Computed values

rhombohedral ZnAlAsS in R3m, rhombohedral, aluminum antisite on the zinc site (AlZn); DFT-HSE06; transition level above valence band (+1/0) 2.24 eV; transition level below conduction band (+1/0) 0.03 eV
BaGa(BO3)F2 in P63/m, interstitial H; DFT-HSE06; transition level above valence band (+1/-1) 4.83 eV; transition level below conduction band (+1/-1) 2.38 eV
InP, fluorine interstitial (F(i)); r2SCAN+rVV10 with HSE06 band edges (remark: further charges may be stable); transition level above valence band (+1/-1) 0.10 eV; transition level below conduction band (+1/-1) 1.31 eV
titanite (CaTiSiO5) in C2/c, monoclinic, vacant oxygen site (VO), at (0, 0.07, 0.25) on a 4e lattice site; DD-RSH-CAM (remark: further charges may be stable); transition level above valence band (+2/+1) 4.51 eV
rhombohedral AuOF in R-3, rhombohedral, thulium on the gold site (TmAu); r2SCAN with HSE06 band edges (remark: 4f levels left out); transition level above valence band (+1/0) 0.84 eV; transition level below conduction band (+1/0) 2.39 eV
Bi3O2S3 in I4/mmm, Cl on O's site; DFT-HSE06 (remark: further charges may be stable); transition level above valence band (+1/0) 0.84 eV; transition level below conduction band (+1/0) 0.00 eV
orthorhombic Ba2SrAs4 in Fdd2, orthorhombic, tin on the arsenic site (SnAs), site multiplicity 16, Wyckoff letter b, coordinates 0.08, 0, 0.01; r2SCAN+rVV10 with HSE06 band edges; transition level above valence band (+1/0) 0.15 eV; transition level below conduction band (+1/0) 1.03 eV; transition level above valence band (0/-1) 0.72 eV; transition level below conduction band (0/-1) 0.45 eV
alpha-quartz GeO2, fluorine–vacancy defect pair (FO–VGe); DFT-r2SCAN (remark: F_O–v_Ge can rearrange into a lower defect); transition level above valence band (0/-1) 2.08 eV
monoclinic ZrO2 in P2_1/c, monoclinic, calcium–titanium defect pair (CaZr–TiZr); PBE0; transition level above valence band (-2/-3) 4.69 eV
orthorhombic Ag2Zr(SeO3)2F2 in Cmce, orthorhombic, zirconium antisite on the silver site (ZrAg), Wyckoff position 8d at (0.22, 0, 0); DD-RSH-CAM (remark: further charges may be stable); transition level above valence band (+3/+1) 2.78 eV; transition level below conduction band (+3/+1) 2.76 eV
GaN, nitrogen–nitrogen defect pair (N(i)–N(i)); DFT-HSE06 (remark: at or just beyond a band edge in HSE06); transition level above valence band (0/-1) 3.20 eV; transition level below conduction band (0/-1) 0.00 eV
stannite Ag2ZnSnS4, vacant tin site (VSn); DFT-HSE06 (remark: further charges may be stable); transition level above valence band (+2/-1) 0.85 eV; transition level below conduction band (+2/-1) 0.49 eV; transition level above valence band (-1/-2) 0.92 eV; transition level below conduction band (-1/-2) 0.42 eV
orthorhombic ZnMoTeO6 in P2_12_12, orthorhombic, molybdenum antisite on the tellurium site (MoTe); DFT-HSE06; transition level above valence band (+2/+1) 1.96 eV; transition level below conduction band (+2/+1) 2.17 eV; transition level above valence band (+1/0) 2.53 eV; transition level below conduction band (+1/0) 1.60 eV; transition level above valence band (0/-1) 3.19 eV; transition level below conduction band (0/-1) 0.94 eV
rhombohedral Ba2Zr7O16 in R-3, rhombohedral, oxygen self-interstitial (O(i)); r2SCAN with HSE06 band edges (remark: further charges may be stable); transition level above valence band (+2/0) 1.08 eV; transition level below conduction band (+2/0) 4.34 eV; transition level above valence band (0/-1) 2.10 eV; transition level below conduction band (0/-1) 3.32 eV; transition level above valence band (-1/-2) 2.29 eV; transition level below conduction band (-1/-2) 3.13 eV
monoclinic Bi2MgS4 in C2/m, monoclinic, vacant sulfur site (VS), Wyckoff site 4i, x = 0.17, y = 0, z = 0.68; r2SCAN with HSE06 band edges (remark: further charges may be stable); transition level above valence band (+2/0) 1.31 eV; transition level below conduction band (+2/0) 1.02 eV
YAP (YAlO3), silicon on the aluminum site (SiAl); DFT-HSE06; transition level above valence band (+1/-3) 6.50 eV; transition level below conduction band (+1/-3) 0.93 eV
Sr3GeO5 in P4/ncc, Eu on Sr's site, site 8f at 0.06 0.94 0.25; r2SCAN with HSE06 band edges; transition level above valence band (+1/0) 2.66 eV; transition level below conduction band (+1/0) 1.96 eV
MgO in Fm-3m, interstitial Pd; DD-RSH-CAM; transition level above valence band (0/-1) 8.57 eV; transition level below conduction band (0/-1) 0.00 eV
4H-SiC, titanium–vacancy defect pair (TiSi–VSi); DFT-HSE06 (remark: Ti_Si–v_Si(0) can rearrange into a lower defect; Ti_Si–v_Si(-1) can rearrange into a lower defect; Ti_Si–v_Si can rearrange into a lower defect); transition level above valence band (0/-1) 1.07 eV; transition level below conduction band (0/-1) 2.07 eV
monoclinic CuZnGaSe3 in Cm, monoclinic, vacant copper site (VCu); DFT-HSE06; transition level above valence band (0/-1) 0.04 eV; transition level below conduction band (0/-1) 1.15 eV
zircon-type LuVO4, vanadium self-interstitial; r2SCAN with HSE06 band edges; transition level above valence band (+2/+1) 3.33 eV; transition level below conduction band (+2/+1) 1.14 eV
Mg2HgTe3 in Cc, Li on Hg's site; DFT-HSE06; transition level above valence band (0/-1) 0.08 eV; transition level below conduction band (0/-1) 2.00 eV
tetragonal MgGa2SiAs4 in I-42m, tetragonal, vacant arsenic site (VAs); DD-RSH-CAM (remark: further charges may be stable); transition level above valence band (+3/+1) 0.10 eV; transition level below conduction band (+3/+1) 1.61 eV; transition level above valence band (+1/0) 1.05 eV; transition level below conduction band (+1/0) 0.66 eV; transition level above valence band (0/-1) 1.07 eV; transition level below conduction band (0/-1) 0.65 eV
2H-GaAs, gallium self-interstitial (Ga(i)); DD-RSH-CAM (remark: further charges may be stable); transition level above valence band (+1/0) 1.52 eV; transition level below conduction band (+1/0) 0.00 eV
wurtzite BeO, nitrogen on the oxygen site (NO); DFT-HSE06; transition level above valence band (0/-1) 2.71 eV; transition level below conduction band (0/-1) 6.87 eV
glassy Sc2O3, silver interstitial (Ag(i)), avg. over sites; DFT-HSE06 (remark: this method failed its lab check; a learned potential made the glass); transition level above valence band (+3/+2) 1.47 eV; transition level below conduction band (+3/+2) 4.01 eV; transition level above valence band (+2/+1) 1.03 eV; transition level below conduction band (+2/+1) 4.46 eV; transition level above valence band (+1/0) 4.31 eV; transition level below conduction band (+1/0) 1.17 eV
SrMg2N2 in P-3m1, N vacancy; DFT-HSE06 (remark: further charges may be stable); transition level above valence band (+3/+2) 0.18 eV; transition level below conduction band (+3/+2) 2.73 eV; transition level above valence band (+2/+1) 0.97 eV; transition level below conduction band (+2/+1) 1.94 eV; transition level above valence band (+1/0) 2.90 eV; transition level below conduction band (+1/0) 0.01 eV
cubic Sc3Ga5O12 in Ia-3d, cubic, hydrogen interstitial (H(i)); DFT-HSE06; transition level above valence band (+1/-1) 4.40 eV; transition level below conduction band (+1/-1) 1.04 eV
monoclinic Cs3Tb2DyS6 in C2/m, monoclinic, barium on the cesium site (BaCs), 4g site at (0, 0.33, 0); DFT-HSE06 (remark: 4f levels left out); transition level above valence band (+1/0) 2.95 eV; transition level below conduction band (+1/0) 0.05 eV
rhombohedral SrTiO3 in R-3c, rhombohedral, fluorine on the oxygen site (FO); r2SCAN with HSE06 band edges (remark: By its imaginary polar vibration the perfect crystal would distort at 0 K, and these numbers are for the undistorted form); transition level above valence band (+1/0) 3.40 eV; transition level below conduction band (+1/0) 0.00 eV
corundum (Al2O3), carbon–copper defect pair (C(O)–Cu(i)); PBE0 (remark: the host may rearrange around C_O–Cu_i(-3); a level of C_O–Cu_i may be missing); transition level above valence band (-1/-3) 8.33 eV
PbSb2O6-type CaSb2O6, tungsten on the antimony site (WSb); DFT-HSE06; transition level above valence band (+1/0) 3.53 eV; transition level below conduction band (+1/0) 1.25 eV